DFT results

DFT (r2SCAN) run on Ni4Si4Zr3 (Immm, orthorhombic) finished: net magnetic moment = 0.00 μB per formula unit
DFT (r2SCAN) run on Ce2RuZn4 (P4/nmm, tetragonal) finished: magnetic moment = 0.00 μB/formula unit